Within r²SCAN, CoRhSn<sub>4</sub> [I4/mcm, tetragonal] is found to have a states at the Fermi level per eV per atom of its element (Co 3d) of 0.66, a states at the Fermi level per eV per atom of its element (Rh 4d) of 0.39, a states at the Fermi level per eV per atom of its element (Sn 5s) of 0.076 and a states at the Fermi level per eV per atom of its element (Sn 5p) of 0.18.
Br<sub>8</sub>K<sub>3</sub>Mn<sub>2</sub> [R-3m, rhombohedral] was studied in r2SCAN+U+rVV10, where its states at the Fermi level per eV per atom of its element (Mn 3d) equals 0.68 and its states at the Fermi level per eV per atom of its element (Br 4p) equals 0.75.